Computed values

At the PBEsol level, O2PbSeSn (space group I4mm) shows a cell volume of 174.9 Å³, a number of atoms in the cell of 10 and a volume per atom of 17.49 Å³.
According to r2SCAN+rVV10+SOC, Mo2V3W3 (space group Immm) has a cell volume of 233.8 Å³, a number of atoms in the cell of 16 and a volume per atom of 14.61 Å³.
According to PET-MAD-S 1.6 (machine-learned potential), Zn4Ta2O9 (space group P-3c1) has a cell volume of 326.7 Å³ and a number of atoms in the cell of 30.
According to PET-MAD-S 1.6 (machine-learned potential), C4HfNbW2 (space group Cmmm) has a cell volume (16 atoms) of 175.3 Å³.
At the LDA level, CdCl2 (space group R-3m) shows a cell volume (hexagonal axes) of 199.7 Å³ and a number of formula units Z of 3.
According to r²SCAN, Be2N2Zn (space group P-3m1) has a cell volume (5 atoms) of 38.35 Å³.
At the PBEsol level, wurtzite BeO (space group P63mc) shows a cell volume of 27.55 Å³ and a number of atoms in the cell of 4.
At the r2SCAN+rVV10 level, SnIBr (space group Pnma) shows a cell volume (12 atoms) of 402.2 Å³ and a volume per atom of 33.52 Å³.
According to r²SCAN, Cl2HgO2SnSr (space group Cm) has a cell volume (14 atoms) of 301.8 Å³ and a volume per atom of 21.56 Å³.
According to HSE06+D3, Ga6TeSe2S3 (space group P3m1) has a cell volume (12 atoms) of 292.6 Å³.
At the r²SCAN level, BrO2PbSb (space group Cmcm) shows a cell volume of 403.5 Å³ and a number of formula units Z of 4.
At the PET-OMAD-S (machine-learned potential) level, C2Hf3N6Nb5 (space group Amm2) shows a cell volume (32 atoms) of 352.9 Å³.
At the PET-OMat-S (machine-learned potential) level, Co3Ge4Mo4Ni (space group Pm) shows a cell volume of 162.1 Å³ and a number of formula units Z of 1.
At the r2SCAN+rVV10 level, Cl3K (space group Pnma) shows a cell volume of 422.7 Å³ and a number of atoms in the cell of 16.
According to r2SCAN+rVV10, KLiZrCl6 (space group P-31c) has a cell volume of 491.2 Å³ and a number of formula units Z of 2.
According to r²SCAN, Sb2Sc3Te (space group P63/mmc) has a cell volume (12 atoms) of 307.6 Å³.
According to PBEsol, PtRu7 (space group P-6m2) has a cell volume (8 atoms) of 108.4 Å³.
According to r²SCAN, GeSiZr (space group F222) has a cell volume (24 atoms) of 415.8 Å³.
According to SevenNet-l3i5 (machine-learned potential), V5Ir4Pt (space group P4/mmm) has a cell volume of 140.6 Å³ and a number of atoms in the cell of 10.
At the PET-OMAD-S (machine-learned potential) level, rhombohedral KNbO3 shows a cell volume (hexagonal axes) of 193.1 Å³ and a number of formula units Z of 3.
At the r²SCAN level, CdCeCu2 (space group P63/mmc) (remark: doubtful) shows a cell volume of 156.3 Å³ and a number of atoms in the cell of 8.
According to SevenNet-0 (machine-learned potential), TiFeCoSi (space group P42/mmc) has a cell volume of 92.73 Å³ and a number of formula units Z of 2.
At the r²SCAN level, B2 AlRh shows a cell volume of 26.40 Å³, a number of formula units Z of 1 and a volume per atom of 13.20 Å³.
At the HSE06 level, CGeO4 (space group I-4) shows a cell volume (12 atoms) of 133.4 Å³.
At the r2SCAN+U level, Cs2FeNiO4 (space group P-1) shows a cell volume (32 atoms) of 586.6 Å³ and a volume per atom of 18.33 Å³.
At the rev-vdW-DF2 level, Br2Cl4Pt3 (space group Immm) shows a cell volume of 442.6 Å³, a number of formula units Z of 2 and a volume per atom of 24.59 Å³.
At the r2SCAN+rVV10 level, RaBe(AsO4)F (space group Cc) shows a cell volume of 438.1 Å³ and a number of formula units Z of 4.
At the r²SCAN level, AcAu3Ba2Si3 (space group P-6m2) shows a cell volume (Z = 1) of 239.3 Å³ and a volume per atom of 26.59 Å³.
At the r²SCAN level, As3Sb4Sn (space group R3m) shows a cell volume (hexagonal axes, Z = 3) of 678.0 Å³.
According to WC, AlGa2InO6 (space group R3) has a cell volume (hexagonal axes) of 306.1 Å³, a number of atoms in the cell of 30 and a volume per atom of 10.20 Å³.
At the r2SCAN+D3(BJ)+SOC level, cubic double perovskite AgBr6Cs2In shows a cell volume of 1328 Å³, a number of atoms in the cell of 40 and a volume per atom of 33.19 Å³.
At the r2SCAN+rVV10 level, Ag2MgS4Si (space group P-42m) shows a cell volume of 171.2 Å³ and a number of atoms in the cell of 8.